- ZrNBr, 2D form, parallel bilayer, Br-on-Zr stacking: LDA EA 4.9 eV
- cubic antiperovskite InMn<sub>3</sub>N: r2SCAN crystallographic density D<sub>x</sub> 7.10 g/cm³, signed distance to the hull of all other phases (positive above) -21 meV per atom, crystal binding energy relative to isolated atoms 3.71 eV atom⁻¹, electronic density of states at the Fermi level N(E<sub>F</sub>) 0.52 per eV per atom
- CuRbS (space group Cmcm): HSE06 calculated min. direct gap 2.92 eV, crystallographic density D<sub>x</sub> 2.83 g/cm³, signed distance to the hull of all other phases (positive above) 10 meV per atom
- beta-B<sub>2</sub>O<sub>3</sub>: r²SCAN0 ΔH<sub>f</sub> -2.6 eV atom⁻¹; vs experiment: B2O3 (phase not stated): formation enthalpy = -1272.8 kJ/mol (298 K)
- cubic CsMgBr3 (space group Pm-3m, cubic): r²SCAN+rVV10 crystallographic density D<sub>x</sub> 4.31 g/cm³, signed distance to the hull of all other phases (positive above) 29 meV per atom, crystal binding energy relative to isolated atoms 3.29 eV atom⁻¹
- rocksalt CaTe (space group Fm-3m): PBEsol directionally averaged hole effective mass (harmonic mean) 0.303 m_0, isotropic shear modulus μ (Hill approximation) 25.62 GPa, aggregate Young's modulus Y (VRH) 63.52 GPa, elastic stiffness coefficient c<sub>11</sub> 94.56 GPa, elastic stiffness coefficient c<sub>12</sub> 13.74 GPa
- trigonal Bi<sub>2</sub>Cs<sub>3</sub>Cl<sub>9</sub>: r2SCAN net spin moment 0.0 μB/atom
- PdLi<sub>2</sub>I<sub>6</sub> (space group C2/m): r2SCAN high-frequency dielectric constant 7.02